Computed values

Formula	Symmetry	Method	Result
Zr2IrCo	Cmcm	MACE-MPA-0 (machine-learned potential)	cell volume (Z = 4) 283.2 Å³
xenotime-type lutetium phosphate	-	GGA-PBE	unit-cell volume (24 atoms) 286.1 Å³; volume per atom 11.92 Å³
Ge2 P3 Sb1 Zn2	C2, monoclinic	PET-OMat-S (machine-learned potential)	unit-cell volume 360.1 Å³; number of formula units Z 2
Al2 As3 Ga2 Sb1	Amm2, orthorhombic	PET-MAD-S 1.6+D3(BJ) (machine-learned potential)	volume of the conventional unit cell (16 atoms) 384.5 Å³
Mo4 Ta3	I4mm, tetragonal	r²SCAN	unit cell volume (Z = 2) 231.9 Å³
sodium yttrium carbonate (NaY(CO3)2)	R-3, rhombohedral	r²SCAN	unit cell volume (hexagonal axes, 30 atoms) 360.9 Å³
β-chromium arsenate	-	r²SCAN	cell volume (24 atoms) 268.8 Å³
BaSr2Ti2GeO9	P4/mmm	r2SCAN+rVV10	unit cell volume (Z = 1) 177.4 Å³
Mg1 S2 Sr1	P4/mmm, tetragonal	GGA-PBEsol	unit cell volume (Z = 1) 90.99 Å³
Tl2InNpS4	P2/m	r2SCAN+rVV10	volume of the conventional unit cell 205.0 Å³; number of formula units Z 1
TiGeSi	F222	LAK	unit cell volume (Z = 8) 363.4 Å³; volume per atom 15.14 Å³
In1 N3 Sc2	P-3m1, trigonal	GGA-PBEsol	volume of the unit cell (6 atoms) 69.57 Å³